r2SCAN run on Sc4RhAl3 (P4/mmm) finished: permittivity at 633 nm (ε1) = -1.6, permittivity at 633 nm (ε2) = 28
r2SCAN run on NiCu3 (I4/mmm) finished: permittivity at 633 nm (ε1) = -9.7, permittivity at 633 nm (ε2) = 20
r2SCAN run on MgAgGa (P-6m2) finished: permittivity at 633 nm (ε1) = -6.4, permittivity at 633 nm (ε2) = 34
r2SCAN run on Ba2Pd2Cu15 (R-3m) finished: permittivity at 633 nm (ε1) = -6.9, permittivity at 633 nm (ε2) = 14